Calculated properties

CsKCd2F6 in P4/mmm
functional: HSE06
theoretical lowest direct bandgap: 6.84 eV
theoretical fundamental gap including spin–orbit effects: 5.27 eV